Calculated properties

| Compound | Theory | Energy relative to the wurtzite structure [meV/atom] |
|---|---|---|
| B1 aluminum nitride | DFT-PBEsol | 102.5 |